NiWO4 (P2/c); r²SCAN (remark: not the ground state); cell volume V 127.2 Å³; number of atoms in the cell 12
Nd4C3O4 (P2/m); r²SCAN; cell volume V (Z = 1) 181.6 Å³
InHf2SbO8 (C2/c); r²SCAN; unit cell volume (Z = 4) 583.7 Å³
zincblende aluminum phosphide; GGA-PBEsol; cell volume 163.7 Å³; number of atoms in the cell 8
molybdenum diphosphide (Cmc2₁); GGA-PBEsol; unit cell volume (Z = 4) 172.4 Å³
brownmillerite Sr₂MnGaO₅; GGA-PBE; volume of the unit cell 490.7 Å³; number of atoms in the cell 36
NbNiAl2 (Fm-3m); MACE-MPA-0 (machine-learned potential); conventional cell volume (16 atoms) 225.3 Å³
hexagonal Mg₂Ni (P6₂22); SevenNet-l3i5 (machine-learned potential); conventional cell volume (18 atoms) 308.1 Å³; volume per atom 17.12 Å³
Tm2ZnS4 (Pnma); GGA-PBEsol; cell volume (Z = 4) 629.7 Å³; volume per atom 22.49 Å³
Cd₃AsI₃ (Pm); r²SCAN; conventional cell volume (Z = 1) 266.8 Å³
Cd₂In₃ (I-43d); r²SCAN; volume of the unit cell (40 atoms) 1099 Å³
Co (Im-3m); LDA; cell volume V (2 atoms) 20.36 Å³
Ba₃Co₄Al₁₇ (Cmmm); r²SCAN; volume of the conventional unit cell 915.8 Å³; number of formula units Z 2; volume per atom 19.08 Å³
ScNbGe (I4/mmm); r²SCAN; unit-cell volume (12 atoms) 226.4 Å³
FeCoB₂ (Imma); PET-OMat-S (machine-learned potential); volume of the unit cell 126.1 Å³; number of formula units Z 4
NbCoPb (F-43m); PET-OMat-S (machine-learned potential); unit cell volume 223.4 Å³; number of atoms in the cell 12; volume per atom 18.62 Å³
InMoO₄ (Cmmm); r2SCAN+U; cell volume V (12 atoms) 144.6 Å³
K2PbS3 (Cmc21); r2SCAN+rVV10; unit cell volume (Z = 4) 719.3 Å³
Co₃Pt₂Al (P4/mmm); MACE-MPA-0 (machine-learned potential); cell volume V 77.77 Å³; number of formula units Z 1
Na₂ZnGe₂Se₆ (I4/mcm); r²SCAN; unit cell volume (Z = 4) 1170 Å³
NaMgPuCl₆ (P-31c); r2SCAN+rVV10; unit cell volume (Z = 2) 463.7 Å³
YCu₃S₃ (R-3); GGA-PBEsol; cell volume V (hexagonal axes) 707.2 Å³; number of atoms in the cell 42
TaNb3Ni2 (Fmm2); r²SCAN; conventional cell volume 373.2 Å³; number of formula units Z 4
IrRu7 (Fm-3m); MS0; cell volume V (Z = 4) 430.8 Å³
KBa2NPo (Pmc21); r2SCAN+rVV10; volume of the unit cell (10 atoms) 339.7 Å³
Mo2Se3Te (Imm2); rev-vdW-DF2; volume of the conventional unit cell 521.9 Å³; number of atoms in the cell 24
Mg3SeO2 (Cmc21); r²SCAN; cell volume (24 atoms) 363.6 Å³
CsTcF₅ (Imma); r²SCAN; conventional cell volume 561.1 Å³; number of formula units Z 4; volume per atom 20.04 Å³
BaMgAsBr (P4/nmm); vdW-DF-cx; unit cell volume 227.8 Å³; number of formula units Z 2; volume per atom 28.47 Å³
Nb₄GaB (Cmcm); r²SCAN; unit cell volume (24 atoms) 366.0 Å³
Sc3Pb (P63/mmc); PET-OMat-S (machine-learned potential); cell volume (Z = 2) 190.2 Å³
Hf₂Au₃Ga₃ (Amm2); GGA-PBEsol; unit cell volume (16 atoms) 274.5 Å³